First-principles data

- GeF$_2$ (P4$_2$/mnm): rev-vdW-DF2 unit cell volume 95.04 Å³, number of atoms in the cell 6
- NaLiY2Se4 (C2/m): MACE-MPA-0 (machine-learned potential) unit cell volume (16 atoms) 397.6 Å³, volume per atom 24.85 Å³
- ZrPd$_5$Zn (P4/mmm): MACE-MPA-0 (machine-learned potential) unit cell volume 117.0 Å³, number of formula units Z 1, volume per atom 16.71 Å³
- C$_2$H$_2$N$_2$O (Pnma): rVV10 unit cell volume 305.7 Å³, number of atoms in the cell 28, volume per atom 10.92 Å³
- NaSrSb (P$\bar{6}$2m): DFT (r2SCAN) unit cell volume 287.4 Å³, number of atoms in the cell 9, volume per atom 31.93 Å³
- RuTiCN (P3m1): SevenNet-l3i5 (machine-learned potential) unit cell volume (Z = 2) 82.51 Å³
- BaCaGeSe$_4$ (P2$_1$/m): r2SCAN+rVV10 unit cell volume (Z = 2) 397.2 Å³
- Ca$_2$AuPd (P4/mmm): r2SCAN+SOC unit cell volume 89.64 Å³, number of formula units Z 1